Computed values

Compound, Space group, Case, measured, Functional, Remark, net magnetization [μB/atom]
L12 MnNi3, Pm-3m, -, "saturation moment per atom 1.1 μB (Cu3Au type, 0 K, ordered state)", r2SCAN meta-GGA, -, 1.4
Al2VCr2N5, R3m, -, -, DFT (PBEsol), doubtful, 0.4
CsLiPuO3, P21/m, -, -, r2SCAN+U, -, 0.7
Sc3AlO, Pm-3m, -, -, r2SCAN meta-GGA, -, 0.0
strontium indium germanide (Sr4In3Ge), "Pmm2, No. 25", -, -, r2SCAN meta-GGA, -, 0.0
BaO4, "C2/c, No. 15", -, -, r2SCAN meta-GGA, -, 0.4
B2 RuTi, -, -, -, r2SCAN meta-GGA, -, 0.0
UMo2O8, Pban, -, -, r2SCAN meta-GGA, -, 0.0
Y3Co6Sn5 intermetallic, "Immm, No. 71", -, -, r2SCAN meta-GGA, -, 0.0
zirconium tungsten cobalt silicide (ZrWCoSi2), "I-4m2, No. 119", under biaxial strain of -3% in the (110) plane, -, HSE06 hybrid DFT, -, 0.5
Y6Co2Au intermetallic, "Immm, No. 71", -, -, r2SCAN meta-GGA, -, 0.0
Co2BaGeP, "I4mm, No. 107", -, -, r2SCAN meta-GGA, -, 0.0